DFT results

r²SCAN gives the La2Rh3IrGe4 (001) surface (space group #115) (terminated by half a plane of La over Ge) a work function of 2.18 eV. r²SCAN gives the Fe3Al2Ge (10-11) surface (space group #194) a work function of 4.16 eV.